Within AMSET (on HSE06's bands), Bi1 Ca3 N1 [P63/mmc] is found to have a μ_e in the photodiode of 463.7 cm² V⁻¹ s⁻¹ and a μ_h (photodiode) of 198.6 cm² V⁻¹ s⁻¹.
Within AMSET (on r2SCAN's bands), Ba1 O3 Sr2 [P-3m1] (wavelength: 248, thickness: 2000, diameter: 80, bias: 5, gap: G0W0, bands: semilocal) is found to have a μ_e in the photodiode of 30.2 cm² V⁻¹ s⁻¹ and a μ_h (photodiode) of 4.4 cm² V⁻¹ s⁻¹.